{"compound": "BaCuInSn₂", "space_group": "Imm2", "method": "r2SCAN meta-GGA", "shortest Cu–Sn bond length [Å]": 2.63, "shortest Cu–In bond length [Å]": 2.71, "shortest Ba–Sn bond length [Å]": 3.58}
{"compound": "GeH₂At₂", "space_group": "C2/m", "method": "r2SCAN+rVV10", "distance between nearest hydrogen atoms [Å]": 0.75, "shortest Ge–At bond length [Å]": 3.08}